Computed values

CaZnSnAs₂ (space group Cmc2₁, orthorhombic)
functional: r²SCAN
Zn NQCC (absolute value): 11.2 MHz
highest NQR transition frequency for Zn: 3.27 MHz
principal EFG component V_zz at the Sn site: -15.1 ×10²¹ V/m²
Sn quadrupolar asymmetry parameter η_Q: 0.06

EuCdGeSe₄ (space group Ama2, orthorhombic)
functional: r2SCAN0
cell volume per atom: 27.8 Å³/atom